Calculated properties

- K2Co(CO3)2·4H2O (P21/c), at 300 K: r2SCAN+U+rVV10 polycrystalline lattice thermal conductivity (100 nm grain size) 1.1 W m⁻¹ K⁻¹, volumetric specific heat at constant volume 2.18 MJ/(m³ K)
- CsW2O6 (Cmmm): r2SCAN formation enthalpy -2.32 eV/atom
- C10H22MnN4O16P4 (P-1), at 7.5 GPa: SOGGA maximum atom-resolved spin moment 4.474 μB
- Dion–Jacobson RbSr2Nb3O10: r2SCAN number of electrons in occupied 4p states per Rb atom 6.0, Rb 4p-band center vs. VBM (occupied states) -9.02 eV, number of electrons in occupied 4d states per Nb atom 2.6, Nb 4d-band center vs. VBM (occupied states) -3.52 eV, number of electrons in occupied 2p states per O atom 5.0, O 2p-band center vs. VBM (occupied states) -2.10 eV
- Ru2MnAl (Fm-3m): r2SCAN imaginary part of the dielectric constant due to interband transitions at 0.5 eV 39, imaginary part of the dielectric constant due to interband transitions at 0.75 eV 53, imaginary part of the dielectric constant due to interband transitions at 1 eV 55, imaginary part of the dielectric constant due to interband transitions at 1.25 eV 43, imaginary part of the dielectric constant due to interband transitions at 1.5 eV 35, imaginary part of the dielectric constant due to interband transitions at 2 eV 30
- Si2HCl5 (P21/c): PBE0 calculated E_gap 6.87 eV
- ZrTe2 (C2/m): r2SCAN+rVV10 resistivity–mean free path product along the worst axis 139 ×10⁻¹⁶ Ω m²
- ZnS (P6422): r2SCAN shear modulus of elasticity 44 GPa, Young modulus 113 GPa; vs lab value: ZnS (F-43m): Young's modulus 74.5 GPa (Cleartran grade); ZnS (β, F-43m): shear modulus 31.8 GPa (polycrystal)
- cubic ScAl3(110)/rhombohedral BaSiF6(11-20) interface: r2SCAN+rVV10 minimum interfacial distance 2.27 angstrom, interface dipole barrier 0.630 eV
- BaBi2O5 (Cmcm), n-type carriers: HSE06+SOC (S²σ/τ)_max at T = 300 K 6.8 ×10¹⁰ W/(m K² s), (S²σ/τ)_max at T = 600 K 14 ×10¹⁰ W/(m K² s), (S²σ/τ)_max at T = 900 K 16 ×10¹⁰ W/(m K² s)
- YNb6Sn6 (P6/mmm): r2SCAN DOS at EF with SOC 0.17 per eV per atom
- La3AgSiS7 (P63), Mg dopant on a La site (MgLa), in the growth that favours it most: r2SCAN with HSE06 band edges (remark: further charges may be stable) formation energy in the +1 charge state with the Fermi level at the valence band maximum 1.32 eV, formation energy in the -1 charge state with the Fermi level at the valence band maximum 2.56 eV
- Cu5Sb (Cmmm): r2SCAN 44 component of the elastic stiffness tensor in Voigt notation 49.4 GPa, 55 component of the elastic stiffness tensor in Voigt notation 56.6 GPa, 66 component of the elastic stiffness tensor in Voigt notation 51.1 GPa
- tetragonal BaSnF4, p-type conduction: HSE06+SOC S at carrier concentration 1e+18 cm⁻³ and T = 600 K 792 μV K⁻¹, S at carrier concentration 1e+19 cm⁻³ and T = 600 K 594 μV K⁻¹, S at carrier concentration 1e+20 cm⁻³ and T = 600 K 395 μV K⁻¹, S at carrier concentration 1e+21 cm⁻³ and T = 600 K 198 μV K⁻¹
- Na2EuGeS4 (1 1 0) surface (I-42m): r2SCAN specific surface energy 0.35 J m⁻²
- alpha-LiAlO2 (R-3m): r2SCAN B/G ratio 1.35, longitudinal wave velocity 9.52 km s⁻¹, vt 5.80 km s⁻¹, Debye-averaged speed of sound 6.41 km s⁻¹, ΘD 954 K, amorphous limit of the lattice thermal conductivity 2.9 W m⁻¹ K⁻¹; vs lab value: LiAlO2 (phase not stated): Debye temperature 676 K (calorimetric, low-temperature heat capacity)